According to WC, AgIn2Li in Fm-3m has a cell volume of 309.0 Å³ and a number of atoms in the cell of 16.